According to r2SCAN with spin–orbit coupling, electrons in cubic BaGe2S5 (Fd-3m) has an absolute Seebeck coefficient S(T = 900 K) at doping level N = 1e+18 cm⁻³ of -718 uV/K, an absolute Seebeck coefficient S(T = 900 K) at doping level N = 1e+19 cm⁻³ of -520 uV/K, an absolute Seebeck coefficient S(T = 900 K) at doping level N = 1e+20 cm⁻³ of -322 uV/K and an absolute Seebeck coefficient S(T = 900 K) at doping level N = 1e+21 cm⁻³ of -132 uV/K.
At the DFT (r2SCAN) level, orthorhombic Cs2MgZn2Te4 (Ibam) shows a net magnetic moment μ of 0.00 Bohr magnetons per atom.
At the r2SCAN+D3(BJ) level, PdV2Te6 (C2/m) shows a formation enthalpy of -0.35 eV atom⁻¹.
At the hybrid DFT (HSE06) level, tin on the indium site complexed with tin on the indium site in cubic InP (F-43m) shows a complex binding energy for (Sn_In–Sn_In)^2+ formed from Sn_In^+ + Sn_In^+ (energy released on pairing) of -0.29 eV.
According to r2SCAN+rVV10 with HSE06 band edges, a tellurium vacancy defect in monoclinic Rb2TbScTe4 (P2/m) (2n site at (0.28, 0.5, 0.31)) (remark: further charges may be stable; 4f levels left out) has a (2+/+) charge transition level above the VBM of 1.01 eV and a (2+/+) charge transition level below the CBM of 0.71 eV.
At the hybrid DFT (HSE06) level, rhombohedral Li2Mn3I8 (R-3m) shows a calculated E_g^dir of 3.69 eV.
According to hybrid DFT (HSE06), monoclinic SbP3Se9 (Cc) has a calculated band gap E_g of 1.83 eV.
At the r2SCAN+rVV10 shifted to the HSE06 gap level, RbK(NH2)2 (Pm) shows a refractive index at 589 nm for light polarized along b of 1.59, a n(589 nm, E ⊥ ab) of 1.63 and a refractive index n_a at 589 nm of 1.70.